r²SCAN predicts that Al at infinite dilution in ZrIn3 (space group No. 139) (remark: it replaces In) has a solution enthalpy at the solid solubility limit of 0.27 eV and a solute-induced volume change of -6.8 Å³ per solute atom.
r²SCAN gives Sn at infinite dilution in famatinite-type Cu3AsSe4 (remark: it replaces As) a solution enthalpy at the solid solubility limit of -0.02 eV and a solute-induced volume change of 6.9 Å³ per solute atom.
r²SCAN predicts that Al at infinite dilution in Cu9In4 (space group No. 215) (remark: it replaces In) has a solution enthalpy at the solid solubility limit of 0.09 eV and a solute-induced volume change of -6.0 Å³ per solute atom.
r²SCAN predicts that a dilute Te solute in Ni2Si (space group Pnma) (remark: it replaces Si) has a solution enthalpy at the solid solubility limit of 2.10 eV and a solute-induced volume change of 11.0 Å³ per solute atom.
r²SCAN predicts that dilute boron on the sulfur site in Cu2GeS3 (space group No. 44) has a solution enthalpy at the solid solubility limit of 2.25 eV and a solute-induced volume change of -12.1 Å³ per solute atom.
r²SCAN predicts that a dilute Sn solute in WRu7 (space group P-6m2) (remark: it replaces Ru) has a solution enthalpy at the solid solubility limit of 0.96 eV and a solute-induced volume change of 5.8 Å³ per solute atom.
r²SCAN gives a dilute Hf solute in Zr5Sb3S (space group P63/mcm) (remark: it replaces Zr) a solution enthalpy at the solid solubility limit of 0.07 eV and a solute-induced volume change of -1.3 Å³ per solute atom.
r²SCAN gives a dilute As solute in MnCoGe (space group P3m1) (remark: it replaces Ge) a solution enthalpy at the solid solubility limit of 0.62 eV and a solute-induced volume change of 1.2 Å³ per solute atom.